According to r²SCAN, B1 zinc(II) oxide has a conventional cell volume (Z = 4) of 77.72 Å³ and a volume per atom of 9.715 Å³.

At the HSE06+D3 level, Cd2GeS4 (I-4) shows a unit-cell volume of 317.4 Å³ and a number of atoms in the cell of 14.

At the r²SCAN level, FeCo14Ir (Amm2) shows a cell volume (Z = 2) of 354.9 Å³.

At the HSE06+D3(BJ) level, V4SeS7 (R3m) shows a cell volume V (hexagonal axes) of 626.1 Å³ and a number of formula units Z of 3.

According to MACE-MPA-0 (machine-learned potential), the Hf-Cu compound HfCu2 (P6/mmm) has a cell volume V of 46.00 Å³ and a number of atoms in the cell of 3.

According to r²SCAN, Bi12GaO20 (I23) has a unit cell volume (66 atoms) of 1039 Å³.

At the r²SCAN level, MgZn2Se2Te (Cmc21) shows a volume of the conventional unit cell (24 atoms) of 619.9 Å³.

According to r2SCAN+rVV10, SnHCl3 (P21/c) has a volume of the unit cell of 528.2 Å³ and a number of atoms in the cell of 20.

According to LDA, selenium (C2/m) has a unit-cell volume of 134.8 Å³, a number of atoms in the cell of 6 and a volume per atom of 22.47 Å³.

At the r²SCAN level, Y6InP2S3 (C2/m) shows a unit cell volume (24 atoms) of 557.5 Å³.

According to vdW-DF2, tetragonal titanium beryllide has a unit cell volume of 220.7 Å³ and a number of atoms in the cell of 26.

According to r²SCAN, the Pt-Au compound Pt3Au (P-3m1) has a unit cell volume (Z = 6) of 379.7 Å³.

According to r²SCAN, BeZnGe2As4 (I-4) has a cell volume V (Z = 2) of 338.6 Å³.

At the r2SCAN+D3(BJ) level, TaNbMo2S7Se (Cm) shows a unit cell volume (24 atoms) of 455.7 Å³.

At the r2SCAN+rVV10 level, In2SnO5 (indium tin oxide) (P-1) shows a unit cell volume (32 atoms) of 393.6 Å³.

According to r²SCAN, Zn2GaCr3Se8 (zinc gallium chromium selenide) (R-3m) has a unit cell volume (hexagonal axes) of 887.0 Å³ and a number of atoms in the cell of 42.

According to r²SCAN, the Os-Ga compound OsGa2 (Fddd) has a volume of the unit cell (Z = 8) of 339.1 Å³ and a volume per atom of 14.13 Å³.

At the r2SCAN+rVV10 level, hcp gadolinium metal shows a cell volume V (2 atoms) of 66.40 Å³ and a volume per atom of 33.20 Å³.

At the GGA-PBEsol level, strontium nitrate (Pa-3) shows a unit-cell volume of 465.5 Å³ and a number of atoms in the cell of 36.

According to r2SCAN+rVV10, TiMo6Se8 (titanium molybdenum selenide) (P-1) has a cell volume V of 305.7 Å³ and a number of formula units Z of 1.

According to LAK, HfNb3O6 (hafnium niobium oxide) (R-3) has a unit-cell volume (hexagonal axes) of 874.2 Å³ and a number of formula units Z of 6.

According to LDA, pyrite-type lead(IV) oxide has a unit cell volume of 149.4 Å³ and a number of atoms in the cell of 12.

According to rVV10, MnTa2F12 (P-1) has a cell volume (15 atoms) of 212.9 Å³.

According to r²SCAN, LuBiO3 (R3c) has a conventional cell volume (hexagonal axes, 30 atoms) of 457.5 Å³.